Computed values

With GGA-PBEsol, we obtain for a (130)-oriented surface of zirconium nickel oxide (Zr$_3$NiO) (space group Cmcm, no. 63) (ISPIN = 1) a surface energy of 1.8 J/m². Calculations on the Zr-Ni-Au compound ZrNi$_8$Au$_3$ (space group R3m, no. 160) with r²SCAN yield an electrons per atom (filled shells, Zr 4d) of 3.2, a band centre from the Fermi level (filled shells, Zr 4d) of -3.05 eV, an electrons per atom (filled shells, Ni 3d) of 8.9, a band centre from the Fermi level (filled shells, Ni 3d) of -1.82 eV, an electrons per atom (filled shells, Au 5d) of 9.7 and a band centre from the Fermi level (filled shells, Au 5d) of -4.88 eV.